DFT results

According to r2SCAN, Sn in place of Si at the interface of CoSi2(001) on Si(001), sevenfold (0.84×10¹⁴ per cm²) (remark: an idealized interface; this method failed its lab check) has a Δφ_Bn, doped minus clean interface of -0.02 eV.